crystal & symmetry & system & functional & remark & result \\
\hline
Al0.9375Ga0.0625As0.4375Sb0.5625/In0.5625Al0.4375As on InP(001) & - & - & HSE06 with spin–orbit coupling & - & CBM of In$_{0.5625}$Al$_{0.4375}$As relative to Al$_{0.9375}$Ga$_{0.0625}$As$_{0.4375}$Sb$_{0.5625}$ -0.505 eV; VBM of Al$_{0.9375}$Ga$_{0.0625}$As$_{0.4375}$Sb$_{0.5625}$ relative to In$_{0.5625}$Al$_{0.4375}$As 0.315 eV; calculated E$_{g}$(Al$_{0.9375}$Ga$_{0.0625}$As$_{0.4375}$Sb$_{0.5625}$) 1.483 eV; calculated E$_{g}$(In$_{0.5625}$Al$_{0.4375}$As) 1.293 eV \\
MgZrPt2Bi2 & I-42d & at 600 K & r²SCAN & metallic, and in good metals electrons carry most of the heat; the lattice part leaves out scattering by electrons, so may be too high & lattice thermal conductivity along the a axis within a single 100 nm grain 1.7 W/m-K; lattice contribution to the thermal conductivity along b within one grain of size 100 nm 1.7 W/m-K; c-axis lattice thermal conductivity of a single 100 nm grain 1.5 W/m-K \\
La$_{2}$BiAsO$_{6}$ & Cmc2$_{1}$ & - & r²SCAN & - & calculated minimum direct band gap with spin-orbit coupling 2.78 eV \\
Mo$_{3}$Al$_{4}$Ge$_{2}$ & C2 & - & r²SCAN & - & dip position in the reflection spectrum 540 nm; reflectance at the dip 41 % \\